According to DFT-r2SCAN, PtPd2Mn2 [Immm] has a Pd quadrupolar coupling constant CQ (absolute value) of 36.6 MHz and a position of the highest-frequency peak in the palladium NQR spectrum of 10.8 MHz.
At the r2SCAN+rVV10 level, CsKSn2O3 [R-3m] shows an O quadrupolar coupling constant CQ (absolute value) of 5.86 MHz and a position of the highest-frequency peak in the oxygen NQR spectrum of 1.72 MHz.